Computed values

Calculations on Bi in place of Ge or Si at the interface of Si0.75Ge0.25 on Si(001) (1.69×10¹⁴ per cm²) with r2SCAN (remark: the alloy is an ordered stand-in) yield a site energy when replacing germanium in the second atomic layer of Si0.75Ge0.25, with the main interface site taken as zero of 0.00 eV, an E_rel (Si site, Si0.75Ge0.25 interior, main interface site = 0) of 0.03 eV and an E_rel (Ge site, Si0.75Ge0.25 interior, main interface site = 0) of 0.00 eV. Calculations on Cl as an interstitial at the interface of Si0.5Ge0.5 on Si(111) (1.95×10¹⁴ per cm²) with HSE06 (remark: the alloy is an ordered stand-in) yield a ΔE (main interface site → interstitial site in Si interior) of 0.23 eV, an E(interstitial at interface) − E(main interface site) of 0.00 eV and an energy change on moving from the main interface site to an interstitial site in the interior of Si0.5Ge0.5 of -0.03 eV. With r2SCAN, we obtain for a substitutional N impurity (Ge or Si site) at the SiO2/Si0.5Ge0.5(001) interface (incorporated dose: 1.62x10^14 at/cm2) (remark: another sort of site lies lower; energies inside the oxide are probably several eV too high; a lone dopant may differ; an idealized interface; this method failed its lab check) an energy change on moving from the main interface site to an interstitial site in the interior of Si0.5Ge0.5 of 0.79 eV, an E_rel (Ge site, Si0.5Ge0.5 interior, main interface site = 0) of 1.53 eV, a ΔE (replacing Ge in Si0.5Ge0.5 atomic layer 6, with respect to the main interface site) of 1.46 eV, an energy relative to the main interface site (Si site, third atomic layer of Si0.5Ge0.5) of 1.34 eV, a site energy when replacing silicon in the second atomic layer of Si0.5Ge0.5, with the main interface site taken as zero of 0.26 eV and a site energy when replacing germanium in the second atomic layer of Si0.5Ge0.5, with the main interface site taken as zero of 0.00 eV. With HSE06, we obtain for Ag/GaAs junction, Ag(110) on GaAs(110), with Te_As at the interface (incorporated dose: 2.2x10^14 at/cm2) (remark: a lone dopant may differ; an idealized interface; the same calculation in r2SCAN failed its lab check on Si and Ge) an E_rel (As site, GaAs interior, main interface site = 0) of 1.43 eV, a site energy when replacing arsenic in the second atomic layer of GaAs, with the main interface site taken as zero of 0.18 eV and an energy on the As site in the first atomic layer of GaAs relative to the main interface site of 0.00 eV. Calculations on substitutional S on Ge or Si sites at the Si0.5Ge0.5/Ge(001) interface (incorporated dose: 1.55x10^14 at/cm2) with r2SCAN (remark: the alloy is an ordered stand-in) yield a site energy when replacing silicon in the second atomic layer of Si0.5Ge0.5, with the main interface site taken as zero of 0.16 eV, a site energy when replacing germanium in the second atomic layer of Si0.5Ge0.5, with the main interface site taken as zero of 0.00 eV, an energy change on moving from the main interface site to an interstitial site in the interior of Si0.5Ge0.5 of -0.05 eV and an E_rel (Ge site, Si0.5Ge0.5 interior, main interface site = 0) of -0.03 eV. Calculations on interfacial Be occupying the Ga site at the Pt(311)/GaN(10-10) contact (incorporated dose: 2.02x10^14 at/cm2) with HSE06 (remark: an idealized interface; the same calculation in r2SCAN failed its lab check on Si and Ge) yield an E_rel (Ga site, GaN interior, main interface site = 0) of 1.78 eV, an energy relative to the main interface site (Ga site, third atomic layer of GaN) of 0.77 eV and an energy on the Ga site in the first atomic layer of GaN relative to the main interface site of 0.00 eV. Calculations on selenium occupying Ge or Si lattice sites at the interface of Si0.75Ge0.25 on (001)-oriented silicon (incorporated dose: 1.69x10^14 at/cm2) with r2SCAN (remark: the alloy is an ordered stand-in) yield a site energy when replacing germanium in the second atomic layer of Si0.75Ge0.25, with the main interface site taken as zero of 0.00 eV, an E_rel (Si site, Si0.75Ge0.25 interior, main interface site = 0) of 0.09 eV and an E_rel (Ge site, Si0.75Ge0.25 interior, main interface site = 0) of -0.01 eV.